First-principles data

Within r2SCAN meta-GGA, Ir3Mn (space group I4/mmm) is found to have an ε″ (interband, 3 eV) of 26 and an ε″ (interband, 5 eV) of 7.0.

Pt2HfCa (space group P4/mmm) was studied in r2SCAN meta-GGA, where its ε″ (interband, 0.5 eV) equals 46, its ε″ (interband, 0.75 eV) equals 42, its ε″ (interband, 1 eV) equals 36, its ε″ (interband, 1.25 eV) equals 19, its ε″ (interband, 1.5 eV) equals 13 and its ε″ (interband, 2 eV) equals 8.8.

Within r2SCAN meta-GGA, Pd3GeAs (space group Pmc21) is found to have an ε″ (interband, 3 eV) of 14 and an ε″ (interband, 5 eV) of 6.5.

Within r2SCAN meta-GGA, Zn2Zr (space group P6/mmm) is found to have an ε″ (interband, 0.5 eV) of 15, an ε″ (interband, 0.75 eV) of 17, an ε″ (interband, 1 eV) of 22, an ε″ (interband, 1.25 eV) of 20, an ε″ (interband, 1.5 eV) of 22 and an ε″ (interband, 2 eV) of 14.

Within r2SCAN meta-GGA, SnNiLu (space group Pnma) is found to have an ε″ (interband, 0.5 eV) of 35, an ε″ (interband, 0.75 eV) of 18, an ε″ (interband, 1 eV) of 19, an ε″ (interband, 1.25 eV) of 21, an ε″ (interband, 1.5 eV) of 19 and an ε″ (interband, 2 eV) of 16.

Ru4AuAl5 (space group P4/mmm) was studied in r2SCAN meta-GGA, where its ε″ (interband, 0.5 eV) equals 52, its ε″ (interband, 0.75 eV) equals 20, its ε″ (interband, 1 eV) equals 12, its ε″ (interband, 1.25 eV) equals 12, its ε″ (interband, 1.5 eV) equals 7.0 and its ε″ (interband, 2 eV) equals 9.3.

NiFeTi2 (space group P4/mmm) was studied in r2SCAN meta-GGA, where its ε″ (interband, 3 eV) equals 20 and its ε″ (interband, 5 eV) equals 13.

Within r2SCAN meta-GGA, Mo3Nb2Ti3 (space group Immm) is found to have an ε″ (interband, 0.5 eV) of 123, an ε″ (interband, 0.75 eV) of 66, an ε″ (interband, 1 eV) of 39, an ε″ (interband, 1.25 eV) of 30, an ε″ (interband, 1.5 eV) of 27 and an ε″ (interband, 2 eV) of 27.

Al3Au2Ca (space group C2/m) was studied in r2SCAN meta-GGA, where its ε″ (interband, 0.5 eV) equals 69, its ε″ (interband, 0.75 eV) equals 43, its ε″ (interband, 1 eV) equals 32, its ε″ (interband, 1.25 eV) equals 25, its ε″ (interband, 1.5 eV) equals 19 and its ε″ (interband, 2 eV) equals 12.

Within r2SCAN meta-GGA, Ca6PdIn5 (space group Immm) is found to have an ε″ (interband, 3 eV) of 7.8 and an ε″ (interband, 5 eV) of 4.6.

Within r2SCAN meta-GGA, Pt4PdSc5 (space group P4/mmm) is found to have an ε″ (interband, 3 eV) of 2.8 and an ε″ (interband, 5 eV) of 19.

Within r2SCAN meta-GGA, Ga2Zn6Y (space group P4/mmm) is found to have an ε″ (interband, 0.5 eV) of 57, an ε″ (interband, 0.75 eV) of 44, an ε″ (interband, 1 eV) of 48, an ε″ (interband, 1.25 eV) of 45, an ε″ (interband, 1.5 eV) of 51 and an ε″ (interband, 2 eV) of 26.

Within r2SCAN+rVV10, Bi3ZnBa (space group Pmn21) is found to have an ε″ (interband, 3 eV) of 14 and an ε″ (interband, 5 eV) of 5.9.

Within r2SCAN meta-GGA, Au2BaSi (space group Pm) is found to have an ε″ (interband, 0.5 eV) of 23, an ε″ (interband, 0.75 eV) of 16, an ε″ (interband, 1 eV) of 18, an ε″ (interband, 1.25 eV) of 19, an ε″ (interband, 1.5 eV) of 16 and an ε″ (interband, 2 eV) of 15.

Within r2SCAN meta-GGA, Sn2Mg6Sr (space group P4/mmm) is found to have an ε″ (interband, 3 eV) of 10 and an ε″ (interband, 5 eV) of 2.5.

Y2PtAg (space group Fm-3m) was studied in r2SCAN meta-GGA, where its ε″ (interband, 0.5 eV) equals 106, its ε″ (interband, 0.75 eV) equals 38, its ε″ (interband, 1 eV) equals 17, its ε″ (interband, 1.25 eV) equals 11, its ε″ (interband, 1.5 eV) equals 7.3 and its ε″ (interband, 2 eV) equals 3.2.

NiSrSi3 (space group I4mm) was studied in r2SCAN meta-GGA, where its ε″ (interband, 0.5 eV) equals 60, its ε″ (interband, 0.75 eV) equals 38, its ε″ (interband, 1 eV) equals 37, its ε″ (interband, 1.25 eV) equals 25, its ε″ (interband, 1.5 eV) equals 14 and its ε″ (interband, 2 eV) equals 15.

Within r2SCAN meta-GGA, Fe3Mg2Ge (space group P63/mmc) is found to have an ε″ (interband, 0.5 eV) of 44, an ε″ (interband, 0.75 eV) of 36, an ε″ (interband, 1 eV) of 41, an ε″ (interband, 1.25 eV) of 25, an ε″ (interband, 1.5 eV) of 23 and an ε″ (interband, 2 eV) of 26.

Ga2Pd8As (space group C2/m) was studied in r2SCAN meta-GGA, where its ε″ (interband, 3 eV) equals 12 and its ε″ (interband, 5 eV) equals 6.2.

In5Sb (space group Amm2) was studied in r2SCAN meta-GGA, where its ε″ (interband, 3 eV) equals 8.3 and its ε″ (interband, 5 eV) equals 2.1.

Within r2SCAN meta-GGA, MgSi (space group Pnma) is found to have an ε″ (interband, 0.5 eV) of 7.1, an ε″ (interband, 0.75 eV) of 14, an ε″ (interband, 1 eV) of 13, an ε″ (interband, 1.25 eV) of 14, an ε″ (interband, 1.5 eV) of 27 and an ε″ (interband, 2 eV) of 23.

Within r2SCAN meta-GGA, Sc6CuSe5 (space group C2/m) is found to have an ε″ (interband, 3 eV) of 4.5 and an ε″ (interband, 5 eV) of 8.5.

Ga8Pd2Ir (space group C2/m) was studied in r2SCAN meta-GGA, where its ε″ (interband, 0.5 eV) equals 66, its ε″ (interband, 0.75 eV) equals 55, its ε″ (interband, 1 eV) equals 44, its ε″ (interband, 1.25 eV) equals 35, its ε″ (interband, 1.5 eV) equals 33 and its ε″ (interband, 2 eV) equals 21.

Within r2SCAN meta-GGA, Y2Pt3GaAl4 (space group P-4m2) is found to have an ε″ (interband, 3 eV) of 9.0 and an ε″ (interband, 5 eV) of 8.1.